Calculated properties

According to r²SCAN, α-trizinc divanadate has a peak center of the strongest Raman line of 860 cm^-1, a percent of the area under the Raman spectrum due to the strongest band of 53, a scattering efficiency of the strongest Raman line of 980 ×10⁻⁹ per cm per sr, a total Raman scattering efficiency of 1900 ×10⁻⁹ per cm per sr and a ⟨ε$_∞$⟩ of 4.59. At the r²SCAN level, CaTi5O11 (Pnma) shows a peak center of the strongest Raman line of 520 cm^-1, a percent of the area under the Raman spectrum due to the strongest band of 18, a scattering efficiency of the strongest Raman line of 1300 ×10⁻⁹ per cm per sr, a total Raman scattering efficiency of 7300 ×10⁻⁹ per cm per sr and a ⟨ε$_∞$⟩ of 5.25. At the r²SCAN+rVV10 and r²SCAN level, Sr$_3$CaSe$_4$ (Cmmm) shows a peak center of the strongest Raman line of 148 cm^-1, a percent of the area under the Raman spectrum due to the strongest band of 70, a scattering efficiency of the strongest Raman line of 3.7 ×10⁻⁹ per cm per sr, a total Raman scattering efficiency of 5.3 ×10⁻⁹ per cm per sr and a ⟨ε$_∞$⟩ of 4.82. According to r²SCAN+rVV10 and r²SCAN, Au2In2Se3S (C2) has a peak center of the strongest Raman line of 159 cm^-1, a percent of the area under the Raman spectrum due to the strongest band of 26, a scattering efficiency of the strongest Raman line of 6500 ×10⁻⁹ per cm per sr, a total Raman scattering efficiency of 25000 ×10⁻⁹ per cm per sr and a ⟨ε$_∞$⟩ of 7.97.